Simulation summary

According to HSE06, TlBiMnBr6 (space group P-31c) has a theoretical E_g (direct) of 3.67 eV and a bandgap calculated with spin–orbit coupling (SOC) of 2.67 eV.

At the r2SCAN+U, at the ground state's structure level, Sr3B2S6 (space group R-3c) shows an estimated energy separation from the Ce³⁺ 5d state to the conduction band minimum of 0.74 eV.

According to r2SCAN+U, Li2CdUCl8 (space group P2/m) has an electron DOS effective mass of 8.6 m_e, an effective conduction band density of states (300 K) of 6.3e+20 cm⁻³, an energy of the next same-spin conduction band above the lowest conduction band of 0.00 eV, an energy separation to the opposite-spin conduction band minimum of 0.91 eV, an effective mass of holes of 23 m_e and a m_dh* of 8.9 m_e.

According to MACE-MPA-0 (machine-learned potential), HfPb2 (space group Cmcm) has a G_VRH of 25.56 GPa, a polycrystalline Young's modulus (Hill) of 67.99 GPa, a Poisson's ratio (Hill) of 0.330, a longitudinal wave velocity of the polycrystalline aggregate of 2.784 km/s, a polycrystalline shear wave velocity of 1.402 km/s and an elastic-constant Debye temperature T_D of 159.6 K.

According to r2SCAN, PdAu6In2 (space group C2/m) has a C44 of 44.5 GPa, a C55 of 20.9 GPa, a C66 of 29.1 GPa, a C15 of -2.5 GPa, a C25 of 5.6 GPa and a C35 of -8.0 GPa.

According to r2SCAN + SOC, Ca4Bi2O (space group P21/m) has a r²SCAN bandgap including SOC of 0.18 eV.

According to r2SCAN, TbOs2Si2 (space group I4/mmm) has a V_zz(Si) of 1.78 ×10²¹ V/m² and a η_Q(Si) of 0.00.

According to PBEsol, moganite (silica) has a theoretical energy band gap of 5.70 eV. When SiO2 (phase not stated) is measured, the band gap is 9.0 eV (300 K).

At the r2SCAN+rVV10 level, a-Al0.61P0.25Si0.14O1.82 (remark: a learned potential made the glass) shows a 300 K min. thermal conductivity (Cahill-Pohl) of 1.2 W/(m K), a high-temperature amorphous limit of thermal conductivity (Cahill–Pohl) of 1.5 W/(m K), a longitudinal speed of sound of 6.55 km/s and a transverse acoustic velocity of 3.75 km/s.

According to mBEEF, ScHfIrRh (space group F-43m) has a DOS near E_F (about ±0.2 eV) of 0.602 states/eV per atom and an average Fermi velocity of 5.278 10⁵ m/s.

According to r2SCAN, La8Ir2In (space group C2/m) has an In NQCC (absolute value) of 68.9 MHz and a highest nuclear quadrupole resonance frequency of indium of 10.8 MHz.

According to HSE06, K3ScH6 (space group C2/m) has a CBM effective mass of 0.74 m_e.